{"formula": "InLu₃P", "sg": "Pm3̄m", "xc": "PET-OMAD-S (machine-learned potential)", "remark": "without LO-TO splitting", "maximum zone-center phonon frequency (no LO-TO splitting) [cm⁻¹]": 392}
{"formula": "tetragonal germanium disulfide", "sg": "I4̄2d", "xc": "HSE06@PBE", "calculated E_gap [eV]": 3.49, "experiment": "GeS2 (phase not stated): band gap 3.4 eV"}
{"formula": "LaNiO3", "sg": "Pm-3m", "xc": "r2SCAN meta-GGA", "remark": "the magnetic order is undecided", "highest magnetic moment on any atom [μ_B]": 1.00, "spontaneous magnetization [T]": 0.21, "abs(P(E_F)) [%]": 100, "lowest energy among non-FM spin configurations, referenced to FM [meV per magnetic atom]": 2}
{"formula": "BeAu₃Sr", "sg": "P4mm", "xc": "DFT (PBE)", "volume [Å³ per atom]": 20.4}